HISS predicts that LaCeCu2Si2 in P-3m1 (remark: another spin order may be lower) has a net magnetic moment of 1.02 μB/formula unit.
DFT-r2SCAN gives ScNi2 in Fd-3m a net magnetic moment of 0.00 μB/formula unit.
r2SCAN+rVV10 gives Fe(OH)Cl$_{2}$·H$_{2}$O in P2$_{1}$ a net magnetic moment of 0.00 μB/formula unit.
r2SCAN+U gives CuV2O6 in P-1 (remark: the magnetic order is undecided) a net magnetic moment of 0.00 μB/formula unit.
MGGAC gives CrFe$_{3}$Te$_{4}$ in P$\bar{4}$3m (remark: another spin order may be lower) a net magnetic moment of 10.0 μB/formula unit.
DFT-PBE gives TaAlCo$_{4}$ in F$\bar{4}$3m (remark: another spin order may be lower) a net magnetic moment of 0.69 μB/formula unit.
DFT-PBEsol predicts that Fe$_{2}$Pd in P$\bar{6}$m2 (remark: doubtful; another spin order may be lower) has a net magnetic moment of 5.74 μB/formula unit.
DFT-r2SCAN gives MgGaNOF6 in Ima2 a net magnetic moment of 0.00 μB/formula unit.
optB86b-vdW gives Pt$_{2}$Ga$_{3}$ in P$\bar{3}$m1 a net magnetic moment of 0.00 μB/formula unit.
DFT-r2SCAN gives Na$_{2}$CuF$_{4}$ in P2$_{1}$/c a net magnetic moment of 1.00 μB/formula unit.
r2SCAN+rVV10 predicts that CrHfTiO$_{7}$ in R$\bar{3}$ has a net magnetic moment of 0.00 μB/formula unit.
TASK gives Zr$_{5}$Ir$_{4}$Co in P4/mmm (remark: another spin order may be lower) a net magnetic moment of 1.04 μB/formula unit.